Calculated properties

compound; symmetry; theory; vibrational Helmholtz free energy at 50 K [meV/atom]; vibrational Helmholtz free energy at 100 K [meV/atom]; vibrational Helmholtz free energy at 200 K [meV/atom]; vibrational Helmholtz free energy at 298 K [meV/atom]; vibrational Helmholtz free energy at 600 K [meV/atom]; vibrational Helmholtz free energy at 1000 K [meV/atom]
CaCuSi4O10; P4/ncc; r²SCAN; 93; 91; 84; 70; -2; -150
BaCaAuBi; F-43m; r2SCAN+rVV10; 11; 0.0; -39; -90; -290; -616